Calculated properties

* tetragonal Ag4As (I4/m, no. 87): r2SCAN states at the Fermi level per eV per atom of its element (Ag 4d) 0.059, states at the Fermi level per eV per atom of its element (As 4s) 0.052, states at the Fermi level per eV per atom of its element (As 4p) 0.68
* orthorhombic Ni4ZrSc2Ge2Si2 (Immm, no. 71): r2SCAN states at the Fermi level per eV per atom of its element (Sc 3d) 0.57, states at the Fermi level per eV per atom of its element (Zr 4d) 1.15, states at the Fermi level per eV per atom of its element (Ni 3d) 0.79, states at the Fermi level per eV per atom of its element (Ge 4s) 0.014, states at the Fermi level per eV per atom of its element (Ge 4p) 0.41, states at the Fermi level per eV per atom of its element (Si 3p) 0.26
* orthorhombic SnAu8 (Immm, no. 71): r2SCAN states at the Fermi level per eV per atom of its element (Au 5d) 0.098, states at the Fermi level per eV per atom of its element (Sn 5s) 0.14, states at the Fermi level per eV per atom of its element (Sn 5p) 0.54
* tetragonal Pt2CoTi (P4/mmm, no. 123): r2SCAN states at the Fermi level per eV per atom of its element (Ti 3d) 0.33, states at the Fermi level per eV per atom of its element (Co 3d) 0.30, states at the Fermi level per eV per atom of its element (Pt 5d) 0.12
* orthorhombic AuPtCa6 (Amm2, no. 38): r2SCAN states at the Fermi level per eV per atom of its element (Ca 3d) 0.52, states at the Fermi level per eV per atom of its element (Pt 5d) 0.081, states at the Fermi level per eV per atom of its element (Au 5d) 0.036
* orthorhombic Pd2BaP (Cmmm, no. 65): r2SCAN states at the Fermi level per eV per atom of its element (Ba 5d) 0.22, states at the Fermi level per eV per atom of its element (Pd 4d) 0.17, states at the Fermi level per eV per atom of its element (P 3p) 0.27
* monoclinic In7Pt4Ba3 (C2/m, no. 12): r2SCAN states at the Fermi level per eV per atom of its element (Ba 5d) 0.41, states at the Fermi level per eV per atom of its element (Pt 5d) 0.20, states at the Fermi level per eV per atom of its element (In 5s) 0.055, states at the Fermi level per eV per atom of its element (In 5p) 0.41
* tetragonal AlInYLa (P4mm, no. 99): r2SCAN states at the Fermi level per eV per atom of its element (La 5d) 0.72, states at the Fermi level per eV per atom of its element (La 4f) 0.12, states at the Fermi level per eV per atom of its element (Y 4d) 0.51, states at the Fermi level per eV per atom of its element (In 5s) 0.062, states at the Fermi level per eV per atom of its element (In 5p) 0.27, states at the Fermi level per eV per atom of its element (Al 3p) 0.25
* tetragonal Pt3MgCa2Ge4 (P-4m2, no. 115): r2SCAN states at the Fermi level per eV per atom of its element (Ca 3d) 0.33, states at the Fermi level per eV per atom of its element (Pt 5d) 0.35, states at the Fermi level per eV per atom of its element (Ge 4s) 0.069, states at the Fermi level per eV per atom of its element (Ge 4p) 0.51
* Sc6NbAl5 (Immm): r2SCAN states at the Fermi level per eV per atom of its element (Sc 3d) 0.65, states at the Fermi level per eV per atom of its element (Nb 4d) 1.33, states at the Fermi level per eV per atom of its element (Al 3p) 0.25
* trigonal WMn2Ba3O9 (P-3m1, no. 164): r2SCAN+U states at the Fermi level per eV per atom of its element (Ba 5d) 0.00, states at the Fermi level per eV per atom of its element (Mn 3d) 0.092, states at the Fermi level per eV per atom of its element (W 5d) 0.006, states at the Fermi level per eV per atom of its element (O 2p) 0.017
* orthorhombic InIr2B (Imm2, no. 44): r2SCAN states at the Fermi level per eV per atom of its element (Ir 5d) 0.48, states at the Fermi level per eV per atom of its element (In 5s) 0.022, states at the Fermi level per eV per atom of its element (In 5p) 0.11, states at the Fermi level per eV per atom of its element (B 2p) 0.12
* PdCuAg (Cmcm): r2SCAN states at the Fermi level per eV per atom of its element (Pd 4d) 0.24, states at the Fermi level per eV per atom of its element (Cu 3d) 0.12, states at the Fermi level per eV per atom of its element (Ag 4d) 0.043
* Y3Cu6Sn5 (Immm): r2SCAN states at the Fermi level per eV per atom of its element (Y 4d) 0.51, states at the Fermi level per eV per atom of its element (Cu 3d) 0.073, states at the Fermi level per eV per atom of its element (Sn 5s) 0.025, states at the Fermi level per eV per atom of its element (Sn 5p) 0.22
* tetragonal AuNi4La2As3 (P-4m2, no. 115): r2SCAN states at the Fermi level per eV per atom of its element (La 5d) 0.43, states at the Fermi level per eV per atom of its element (La 4f) 0.081, states at the Fermi level per eV per atom of its element (Ni 3d) 0.60, states at the Fermi level per eV per atom of its element (Au 5d) 0.090, states at the Fermi level per eV per atom of its element (As 4s) 0.020, states at the Fermi level per eV per atom of its element (As 4p) 0.30
* tetragonal NiCo3Sc4 (P4/mmm, no. 123): r2SCAN states at the Fermi level per eV per atom of its element (Sc 3d) 0.32, states at the Fermi level per eV per atom of its element (Co 3d) 0.13, states at the Fermi level per eV per atom of its element (Ni 3d) 0.11
* cubic RhVNb6 (Pm-3, no. 200): r2SCAN states at the Fermi level per eV per atom of its element (Nb 4d) 0.88, states at the Fermi level per eV per atom of its element (V 3d) 1.38, states at the Fermi level per eV per atom of its element (Rh 4d) 0.36
* Ta5Fe3 (P63/mcm): r2SCAN states at the Fermi level per eV per atom of its element (Ta 5d) 0.78, states at the Fermi level per eV per atom of its element (Fe 3d) 0.77
* Sc5Pd2Al4 (Pbam): r2SCAN states at the Fermi level per eV per atom of its element (Sc 3d) 0.84, states at the Fermi level per eV per atom of its element (Pd 4d) 0.11, states at the Fermi level per eV per atom of its element (Al 3p) 0.32
* tetragonal AgNbZr (P4/nmm, no. 129): r2SCAN states at the Fermi level per eV per atom of its element (Zr 4d) 0.98, states at the Fermi level per eV per atom of its element (Nb 4d) 0.96, states at the Fermi level per eV per atom of its element (Ag 4d) 0.048
* La2YAu (Imm2): r2SCAN states at the Fermi level per eV per atom of its element (La 5d) 1.14, states at the Fermi level per eV per atom of its element (La 4f) 0.13, states at the Fermi level per eV per atom of its element (Y 4d) 1.15, states at the Fermi level per eV per atom of its element (Au 5d) 0.15
* YAl2Ge2 (P-3m1): r2SCAN states at the Fermi level per eV per atom of its element (Y 4d) 0.67, states at the Fermi level per eV per atom of its element (Al 3p) 0.12, states at the Fermi level per eV per atom of its element (Ge 4s) 0.037, states at the Fermi level per eV per atom of its element (Ge 4p) 0.099
* YSc5In2 (Pbam): r2SCAN states at the Fermi level per eV per atom of its element (Y 4d) 0.64, states at the Fermi level per eV per atom of its element (Sc 3d) 0.78, states at the Fermi level per eV per atom of its element (In 5s) 0.004, states at the Fermi level per eV per atom of its element (In 5p) 0.18
* Ba8RhPd2Pt (Cmmm): r2SCAN states at the Fermi level per eV per atom of its element (Ba 5d) 0.41, states at the Fermi level per eV per atom of its element (Rh 4d) 0.098, states at the Fermi level per eV per atom of its element (Pd 4d) 0.026, states at the Fermi level per eV per atom of its element (Pt 5d) 0.032
* tetragonal GaBaAsF (P4/nmm, no. 129): r2SCAN states at the Fermi level per eV per atom of its element (Ba 5d) 0.13, states at the Fermi level per eV per atom of its element (Ga 4s) 0.12, states at the Fermi level per eV per atom of its element (Ga 4p) 0.22, states at the Fermi level per eV per atom of its element (As 4s) 0.041, states at the Fermi level per eV per atom of its element (As 4p) 0.11, states at the Fermi level per eV per atom of its element (F 2p) 0.007
* trigonal SnIn4Mg7 (P-3m1, no. 164): r2SCAN states at the Fermi level per eV per atom of its element (In 5s) 0.10, states at the Fermi level per eV per atom of its element (In 5p) 0.48, states at the Fermi level per eV per atom of its element (Sn 5s) 0.083, states at the Fermi level per eV per atom of its element (Sn 5p) 0.50
* tetragonal MnCrNbTa (P4mm, no. 99): r2SCAN states at the Fermi level per eV per atom of its element (Ta 5d) 0.24, states at the Fermi level per eV per atom of its element (Nb 4d) 0.25, states at the Fermi level per eV per atom of its element (Cr 3d) 0.63, states at the Fermi level per eV per atom of its element (Mn 3d) 0.39
* orthorhombic Al4PdSr (Cmcm, no. 63): r2SCAN states at the Fermi level per eV per atom of its element (Sr 4d) 0.33, states at the Fermi level per eV per atom of its element (Pd 4d) 0.12, states at the Fermi level per eV per atom of its element (Al 3p) 0.27
* HfNb2Be9 (R-3m): r2SCAN states at the Fermi level per eV per atom of its element (Hf 5d) 0.65, states at the Fermi level per eV per atom of its element (Nb 4d) 0.76
* tetragonal BiZr (P4/nmm, no. 129): r2SCAN+rVV10 states at the Fermi level per eV per atom of its element (Zr 4d) 0.80, states at the Fermi level per eV per atom of its element (Bi 6s) 0.022, states at the Fermi level per eV per atom of its element (Bi 6p) 0.22
* tetragonal Ga2ZnAgSr (I-4m2, no. 119): r2SCAN states at the Fermi level per eV per atom of its element (Sr 4d) 0.55, states at the Fermi level per eV per atom of its element (Ag 4d) 0.081, states at the Fermi level per eV per atom of its element (Zn 3d) 0.014, states at the Fermi level per eV per atom of its element (Ga 4s) 0.049, states at the Fermi level per eV per atom of its element (Ga 4p) 0.61
* Y4CoSn (C2/c): r2SCAN states at the Fermi level per eV per atom of its element (Y 4d) 0.62, states at the Fermi level per eV per atom of its element (Co 3d) 0.32, states at the Fermi level per eV per atom of its element (Sn 5s) 0.019, states at the Fermi level per eV per atom of its element (Sn 5p) 0.30